Computed values

With r2SCAN+U, we obtain for Cs3FeI3Br2F (Pc) a volume of the conventional unit cell of 810.0 Å³ and a number of formula units Z of 2. Calculations on GaH2Br5 (P1) with r2SCAN+rVV10 yield a volume of the unit cell of 212.8 Å³ and a number of atoms in the cell of 8. Calculations on Hf4InPC2 (P-6m2) with TM yield a unit-cell volume of 128.6 Å³ and a number of atoms in the cell of 8. Calculations on LaCo2AlC (lanthanum cobalt aluminum carbide) (Cmcm) with r²SCAN yield a conventional cell volume (20 atoms) of 303.0 Å³. With PBEsol, we obtain for Ca3Hg3As2Sb (P-62m) a volume of the conventional unit cell (Z = 1) of 222.8 Å³. Calculations on NaInS2 (sodium indium sulfide) (R-3m) with PBEsol yield a volume of the conventional unit cell (hexagonal axes, 12 atoms) of 248.8 Å³ and a volume per atom of 20.73 Å³. Calculations on CdHgTeS (Cc) with HSE06 yield a volume of the unit cell of 483.8 Å³ and a number of formula units Z of 4. Calculations on Cs2Pd2PtSe4 (Fmmm) with r²SCAN yield a volume of the unit cell of 1070 Å³, a number of formula units Z of 4 and a volume per atom of 29.71 Å³. Calculations on Cu2In (I4/mmm) with r²SCAN yield a volume of the conventional unit cell of 88.69 Å³ and a number of formula units Z of 2. Calculations on CaTiF6 (Fm-3m) with HSE06 yield a unit-cell volume of 562.6 Å³ and a number of atoms in the cell of 32. With r2SCAN+SOC, we obtain for Ag9Au (P4/mmm) a volume of the conventional unit cell of 172.5 Å³ and a number of formula units Z of 1. Calculations on Ni2GeSi (Pmc2_1) with PBEsol yield a cell volume V of 99.75 Å³, a number of formula units Z of 2 and a volume per atom of 12.47 Å³.